## monoclinic ordered Hf<sub>0.25</sub>Zr<sub>0.75</sub>O<sub>2</sub> [C2/m, No. 12]
r²SCAN results
unit cell volume: 306.3 Å³
number of atoms in the cell: 24
volume per atom: 12.76 Å³

## hexagonal SrZn<sub>5</sub> [P6/mmm, No. 191]
WC results
unit cell volume (Z = 1): 106.9 Å³
volume per atom: 17.82 Å³

## monoclinic Y<sub>3</sub>NiCu<sub>3</sub> [C2/m, No. 12]
r²SCAN results
conventional cell volume: 553.3 Å³
number of formula units Z: 4

## NO3 [Cmme]
r2SCAN+D4 results
unit cell volume: 240.2 Å³
number of formula units Z: 4
volume per atom: 15.01 Å³

## trigonal Cr<sub>3</sub>TeI<sub>3</sub>Br<sub>4</sub> [P3m1, No. 156]
r2SCAN+rVV10 results
unit cell volume (Z = 1): 318.1 Å³

## orthorhombic RbFeO<sub>2</sub> [Pna2<sub>1</sub>, No. 33]
r²SCAN results
unit cell volume (16 atoms): 273.8 Å³
volume per atom: 17.11 Å³

## trigonal HgBe<sub>7</sub>S<sub>5</sub>Se<sub>3</sub> [P3m1, No. 156]
r²SCAN results
volume of the unit cell: 267.5 Å³
number of formula units Z: 1
volume per atom: 16.72 Å³

## tetragonal KMnF<sub>3</sub> [I4/mcm, No. 140]
LDA results
remark: not the ground state
unit-cell volume (20 atoms): 273.9 Å³

## orthorhombic Cd<sub>2</sub>ZnTe<sub>3</sub> [Imm2, No. 44]
LDA results
volume of the conventional unit cell: 376.0 Å³
number of formula units Z: 2
volume per atom: 31.34 Å³

## orthorhombic MgIn<sub>2</sub>Te<sub>3</sub> [Immm, No. 71]
PBEsol results
unit-cell volume (12 atoms): 338.6 Å³
volume per atom: 28.22 Å³

## tetragonal Ti<sub>2</sub>Mo<sub>2</sub>N<sub>3</sub> [I4/mmm, No. 139]
PBEsol results
unit-cell volume: 146.5 Å³
number of formula units Z: 2

## V4Fe5Ge [P4/mmm]
MACE-MPA-0 (machine-learned potential) results
conventional cell volume (Z = 1): 118.1 Å³

## rhombohedral LaPdAl<sub>4</sub>Ge<sub>2</sub> [R-3m, No. 166]
PBEsol results
unit cell volume (hexagonal axes): 481.6 Å³
number of atoms in the cell: 24

## hexagonal Hf<sub>5</sub>Al<sub>4</sub> [P6<sub>3</sub>/mcm, No. 193]
MACE-MPA-0 (machine-learned potential) results
unit-cell volume: 346.0 Å³
number of atoms in the cell: 18

## monoclinic Cu<sub>2</sub>MnGeS<sub>2</sub>Te<sub>2</sub> [C2, No. 5]
r²SCAN results
cell volume (16 atoms): 369.1 Å³

## tetragonal K<sub>2</sub>NaSbO<sub>4</sub> [I-4, No. 82]
PBEsol results
unit cell volume: 292.8 Å³
number of atoms in the cell: 16

## K4AuI2Cl [P-1]
r²SCAN results
cell volume V (16 atoms): 632.9 Å³

## orthorhombic La2Au2AlInGa4 [Pmm2]
HISS+SOC results
volume of the unit cell: 211.2 Å³
number of atoms in the cell: 10

## orthorhombic PdNi<sub>3</sub>GeSi [Pmma, No. 51]
r²SCAN results
conventional cell volume: 146.8 Å³
number of formula units Z: 2

## monoclinic Tl<sub>2</sub>MoO<sub>4</sub> [C2, No. 5]
r²SCAN results
volume of the conventional unit cell: 546.3 Å³
number of atoms in the cell: 28

## trigonal ordered Ge<sub>0.25</sub>Si<sub>0.75</sub>O<sub>2</sub> [P321, No. 150]
PBEsol results
unit cell volume (24 atoms): 391.8 Å³

## LaNi12B6 [Cmc21]
LDA results
cell volume V (Z = 4): 741.0 Å³

## Ba2CaPt [Pnna]
r²SCAN results
volume of the unit cell (16 atoms): 724.2 Å³
volume per atom: 45.26 Å³

## C [R-3m]
optB88-vdW results
unit-cell volume (hexagonal axes): 106.5 Å³
number of atoms in the cell: 12

## Ti4BO [P2/m]
MACE-MPA-0 (machine-learned potential) results
unit cell volume: 78.47 Å³
number of formula units Z: 1
volume per atom: 13.08 Å³

## tetragonal LiLaCoAl<sub>2</sub> [P4/mmm, No. 123]
LDA results
cell volume (Z = 1): 91.84 Å³

## orthorhombic Sc<sub>3</sub>InO [Pmmm, No. 47]
r²SCAN results
unit cell volume: 90.05 Å³
number of formula units Z: 1
volume per atom: 18.01 Å³

## monoclinic ordered MnP<sub>0.25</sub>Sb<sub>0.75</sub> [Pm, No. 6]
PBEsol results
cell volume: 127.0 Å³
number of atoms in the cell: 8
volume per atom: 15.88 Å³

## Na2MnFeF6 [C2/m]
PBE results
remark: not the ground state
unit cell volume (Z = 2): 252.5 Å³

## orthorhombic BiGa<sub>3</sub>O<sub>6</sub>F<sub>2</sub> [Cmmm, No. 65]
optB86b-vdW results
cell volume V (24 atoms): 271.0 Å³
volume per atom: 11.29 Å³

## SmNiSi3 [Cmmm]
r²SCAN results
unit cell volume: 334.8 Å³
number of formula units Z: 4
volume per atom: 16.74 Å³

## rhombohedral Cu<sub>3</sub>ZnGa<sub>2</sub> [R3m, No. 160]
r²SCAN results
unit-cell volume (hexagonal axes, 18 atoms): 251.6 Å³